Calculated properties

According to r2SCAN, AlW3 (311) in Fm-3m has a specific surface energy of 2.9 J m⁻².

At the r2SCAN level, FeMnSi2 (100) in P21 (terminated by Mn over Si) shows a specific surface energy of 1.8 J m⁻².

According to r2SCAN+rVV10, Cd4SiSe6 (100) in Cc has a specific surface energy of 0.5 J m⁻².

According to r2SCAN, base-centered orthorhombic (BCO) titanium nickelide (021) (terminated by Ni over Ti) has a specific surface energy of 2.8 J m⁻².

At the r2SCAN level, PdBa (110) in Cmcm (terminated by Ba over Pd) shows a specific surface energy of 0.7 J m⁻².

According to rev-vdW-DF2, In2Pd4ZrHf (11-20) in P-6m2 (11.2 Å thick film) (remark: doubtful: it includes the strain energy of another functional's geometry) has a specific surface energy of 1.6 J m⁻².

According to r2SCAN+rVV10, the (021) surface of Cu2SiTe2Se in Cmc21 (remark: may be polar) has a specific surface energy of 0.5 J m⁻².

At the r2SCAN level, the (10-12) surface of HfZr in P-6m2 shows a specific surface energy of 2.0 J m⁻².

According to PBEsol+SOC, Al2MnTi (110) in P4/mmm (3.9 Å thick film) (remark: doubtful: it includes the strain energy of another functional's geometry) has a specific surface energy of 1.9 J m⁻².

According to r2SCAN+rVV10, La2BaGeSe2 (001) in Pmma has a specific surface energy of 0.4 J m⁻².

According to r2SCAN, Co3Zr2Si5 (011) in Ibam has a specific surface energy of 2.0 J m⁻².

At the r2SCAN level, TiNb2C3 (010) in C2/m (9.3 Å thick film) shows a specific surface energy of 3.4 J m⁻².